At the r²SCAN+rVV10 level, SrNiSb [P-6m2] shows a wavelength (dip in reflectance) of 410 nm and a reflectance (dip in reflectance) of 16 %.
At the sX-LDA level, Al₂InAs₃ [Cmc2₁] (uniaxial strain ε = +0.75% along [001]) shows a computed band gap of 1.55 eV.
According to r2SCAN meta-GGA, ordered Ge₀.₂₅Si₀.₇₅ [P-4m2] (for T = 600 K) has a frequency below which heat is carried (50%) of 64 cm-1 and a frequency below which heat is carried (90%) of 167 cm-1.
According to r2SCAN meta-GGA, Hf₄InGaC₂ [P-6m2] has a quadrupole coupling size (Ga) of 70.7 MHz, a highest NQR line (Ga) of 35.3 MHz, a field gradient Vzz (C) of 0.27 ×10²¹ V/m² and a field gradient's asymmetry (C) of 0.00.
According to HSE06 hybrid DFT, GaAlAsSb [P3m1] (-2.4% biaxial strain in the (0001) plane) has a computed band gap of 0.91 eV.
At the r2SCAN meta-GGA level, the (110) ZrNb₅ surface [Cmmm] (top layer half a plane of Zr, then Nb) shows a tensile surface stress averaged over directions of 2.0 N/m.
At the HSE06 hybrid DFT level, substitutional Mg on the Li site in chalcopyrite lithium aluminum telluride shows a transition level above valence band (+1/-1) of 2.68 eV and a transition level below conduction band (+1/-1) of 0.40 eV.
At the r²SCAN+rVV10 level, LaYTe₃ [Cmcm] (for T = 600 K) shows a frequency below which heat is carried (50%) of 48 cm-1 and a frequency below which heat is carried (90%) of 136 cm-1.
At the HSE06 hybrid DFT level, the (10-11) Ba₃TeS₂ surface [P-3m1] (top layer half a plane of Te, then Ba, from the bulk band edges) shows a surface ionization energy of 4.81 eV.
According to r2SCAN meta-GGA, Sr3PtAu [Cmmm] has a plasma frequency of 1.76 eV, a rms Fermi velocity of 3.37 ×10⁵ m/s, a resistivity times mean free path of 59.4 ×10⁻¹⁶ Ω m², a lowest plasma frequency of 1.76 eV, a highest plasma frequency of 1.78 eV and a resistivity times mean free path along best axis of 56.8 ×10⁻¹⁶ Ω m².
At the r2SCAN meta-GGA level, the (010) NbSn₂ surface [Fddd] (top layer Sn, then Nb₂Sn₂) shows a work function of 4.07 eV.
At the r2SCAN meta-GGA level, LaCmZr2O7 [Imma] shows a hole mass (along b) of 5.6 m_e, a hole mass (along c) of 7.4 m_e and a hole mass (along a) of 14 m_e.